Simulation summary

tetragonal Cu1 Mg1 P1 (#129) by PET-MAD-S 1.6 (machine-learned potential) => unit cell volume (6 atoms) 89.27 Å³, volume per atom 14.88 Å³
monoclinic Ag1 Al7 (#10) by SG4 => cell volume 129.8 Å³, number of atoms in the cell 8
orthorhombic As2 Ca1 Fe4 O24 S4 (#70) by r²SCAN+rVV10 => cell volume V 3343 Å³, number of atoms in the cell 280, volume per atom 11.94 Å³
hexagonal Ag1 Al1 (#187) by PET-MAD-S 1.6 (machine-learned potential) => conventional cell volume 33.10 Å³, number of formula units Z 1
hexagonal Au1 Cu4 In3 (#187) by PET-OMat-S (machine-learned potential) => volume of the unit cell 145.7 Å³, number of atoms in the cell 8
rhombohedral Cd6 Pb1 S7 (#160) by DFT-r2SCAN => conventional cell volume (hexagonal axes) 1120 Å³, number of formula units Z 3, volume per atom 26.68 Å³
monoclinic rubidium ozonide (RbO3) (#4) by DFT-r2SCAN => volume of the unit cell 141.0 Å³, number of atoms in the cell 8
zinc-blende aluminium nitride by MEAM (force field) => unit cell volume (8 atoms) 83.17 Å³, volume per atom 10.40 Å³
monoclinic H8 N1 O2 P1 Si2 (#14) by r²SCAN+D3(BJ)-ATM => unit-cell volume (56 atoms) 651.8 Å³
monoclinic N6 Sn1 Ti5 (#12) by DFT-PBE => unit cell volume (24 atoms) 245.5 Å³
Ag2HgO2 (I4/mmm) by r²SCAN+rVV10 => unit-cell volume (10 atoms) 155.8 Å³, volume per atom 15.58 Å³
tetragonal titanium(IV) telluride (TiTe2) (#139) by r²SCAN+rVV10 => volume of the conventional unit cell (12 atoms) 304.8 Å³
TbCuC2 (Amm2) by DFT-r2SCAN => unit cell volume 100.7 Å³, number of formula units Z 2
hexagonal Ge1 Mn3 (#194) by MACE-MPA-0 (machine-learned potential) => unit-cell volume (8 atoms) 94.94 Å³, volume per atom 11.87 Å³
RbCdBiBr6 (P312) by DFT (LDA) (remark: doubtful: it relaxed to a cell whose proportions differ from the given one's by over 8%) => unit cell volume 312.3 Å³, number of formula units Z 1
rhombohedral Mn1 Pt1 Te1 (#160) by DFT-r2SCAN => conventional cell volume (hexagonal axes) 188.7 Å³, number of atoms in the cell 9
monoclinic Mg2 P3 Sb1 Sn2 (#5) by r²SCANh => cell volume V 431.2 Å³, number of atoms in the cell 16
tetragonal C2 Hf1 Ta1 (#129) by DFT-PBEsol => unit cell volume 92.23 Å³, number of atoms in the cell 8
monoclinic Br3 Cu2 Tl1 (#9) by r²SCAN+rVV10 => unit-cell volume (24 atoms) 625.4 Å³
monoclinic Fe1 Na4 O3 (#9) by PBE+U => volume of the conventional unit cell (Z = 4) 495.0 Å³
rhombohedral ordered In0.5Ga0.5P (#166) by DFT-r2SCAN => volume of the unit cell (hexagonal axes) 554.9 Å³, number of atoms in the cell 24
CsTmZnTe3 (Cmcm) by r²SCAN+rVV10 => cell volume V (Z = 4) 836.9 Å³, volume per atom 34.87 Å³
monoclinic rubidium trichlorostannate (RbSnCl3) (#11) by DFT (LDA) => unit-cell volume 288.7 Å³, number of atoms in the cell 10
trigonal Ag1 As1 Ir1 O6 (#163) by DFT-r2SCAN => unit-cell volume (18 atoms) 211.9 Å³
ZnGa2GeO6 (P-3m1) by SevenNet-l3i5+D3(BJ) (machine-learned potential) => unit cell volume (Z = 1) 113.8 Å³
orthorhombic Ag1 Nb4 Pd1 (#65) by rMS-RPBEl => unit cell volume (12 atoms) 204.4 Å³
monoclinic cobalt thiophosphate (CoPS3) (#12) by r²SCAN+rVV10 => conventional cell volume 347.9 Å³, number of atoms in the cell 20, volume per atom 17.40 Å³
SnZrBr6 (R-3) by DFT-PBEsol => unit cell volume (hexagonal axes, 24 atoms) 754.4 Å³
monoclinic Be5 Nb1 O6 (#12) by r²SCAN+D3(BJ)-ATM => unit cell volume (24 atoms) 186.6 Å³
tetragonal Cd1 O4 Sc2 (#111) by DFT-PBEsol => unit-cell volume 114.5 Å³, number of formula units Z 1
As4Te3S3 (P21) by DFT-r2SCAN => unit cell volume 581.8 Å³, number of atoms in the cell 20
AgCu2AsS4 (I-42m) by MACE-MPA-0 (machine-learned potential) => conventional cell volume (16 atoms) 318.7 Å³, volume per atom 19.92 Å³